First-principles data

crystal & symmetry & theory & maximum M$_{2}$ (longitudinal acoustic mode) [10⁻¹⁵ s³/kg] & largest Brillouin scattering figure of merit n⁷p²/ρv [10⁻⁹ m² s/kg] & pressure coefficient of the mean refractive index [10⁻³ per GPa] & largest stress-optical coefficient [per TPa] \\
\hline
ZnTe & F-43m & r2SCAN+rVV10 & 11.83 & 36.0 & -3.68 & 32.37 \\